orthorhombic NpTa3O10 (Fddd) by r²SCAN+U => abs(m_spin) on Np (SOC) 1.55 Bohr magnetons, spin contribution to the total magnetic moment with SOC 1.93 μB per formula unit
tetragonal Fr2RbNiF6 (I4/mmm) by r²SCAN+U => abs(m_spin) on Ni (SOC) 0.91 Bohr magnetons, spin contribution to the total magnetic moment with SOC 1.00 μB per formula unit
monoclinic CsTlOsCl6 (C2) by r²SCAN+rVV10 => abs(m_spin) on Os (SOC) 1.04 Bohr magnetons
K2USnTe4 (P2/m) by r²SCAN+rVV10 => abs(m_spin) on U (SOC) 2.05 Bohr magnetons
trigonal HgInUCl6 (P-31c) by r²SCAN+rVV10 => abs(m_spin) on U (SOC) 1.05 Bohr magnetons
monoclinic Bi12NiO20 (C2) by r²SCAN+U => abs(m_spin) on Ni (SOC) 1.92 Bohr magnetons, spin contribution to the total magnetic moment with SOC 3.99 μB per formula unit
monoclinic Cu2PuO2(PO4)2 (C2/m) by DFT-r2SCAN => abs(m_spin) on Cu (SOC) 0.70 Bohr magnetons, abs(m_spin) on Pu (SOC) 1.54 Bohr magnetons
monoclinic Rb2NbI4Cl2 (C2/m) by r²SCAN+rVV10 => abs(m_spin) on Nb (SOC) 0.61 Bohr magnetons
cubic Fr2KEuF6 (Fm-3m) by DFT-r2SCAN => abs(m_spin) on Eu (SOC) 5.84 Bohr magnetons, spin contribution to the total magnetic moment with SOC 5.97 μB per formula unit
monoclinic SrEu2NpO6 (C2/m) by r²SCAN+U => abs(m_spin) on Eu (SOC) 6.30 Bohr magnetons, abs(m_spin) on Np (SOC) 1.72 Bohr magnetons
monoclinic Tl2Cu2NiF6 (C2/m) by r²SCAN+U => abs(m_spin) on Ni (SOC) 1.74 Bohr magnetons
monoclinic NiRuTe4 (P21/c) by DFT-r2SCAN => abs(m_spin) on Ni (SOC) 1.00 Bohr magnetons